First-principles data

At the r²SCAN + SOC level, Ag2CuVTe4 in P-42m (remark: The undoped crystal's own electrons and holes change the coefficient by 10 μV/K or more up to 10¹⁸ per cm³ at 600 K and up to 10¹⁹ at 900 K, and the second set's often at heavier doping and lower temperature too. Those values hang on the gap, and on giving electrons and holes the same relaxation time. r2SCAN usually makes a gap too narrow) shows a thermoelectric power of the undoped crystal parallel to the a axis at room temperature of 789 μV/K, a thermoelectric power of the undoped crystal parallel to the a axis at 600 K of 438 μV/K, a thermoelectric power of the undoped crystal parallel to the a axis at 900 K of 313 μV/K, an intrinsic S_cc(300 K) of 68 μV/K, an intrinsic S_cc(600 K) of 129 μV/K and an intrinsic S_cc(900 K) of 167 μV/K.